DFT results

crystal & space group & theory & bulk modulus B$_{0}$ [GPa] \\
\hline
CdRhNiSn & F-43m & HISS & 162 \\
Lu$_{2}$ZnSe$_{4}$ & Pnma, no. 62 & r2SCAN+rVV10 & 64 \\
PtAlTe$_{4}$ & C2/m, no. 12 & r2SCAN+rVV10 & 50 \\
aeschynite-type YCrWO$_{6}$ & - & r²SCAN & 181 \\
B2 Mg$_{0.5}$Hg$_{0.5}$ & - & r²SCAN & 56 \\
Sc2Pd2AgAu & Amm2 & PET-MAD-S 1.6 (machine-learned potential) & 106 \\
Cu$_{8}$ZnCoTa$_{6}$O$_{24}$ & R$\bar{3}$, no. 148 & r2SCAN+U & 202 \\
LuRu3B & Pm-3m & LDA & 236 \\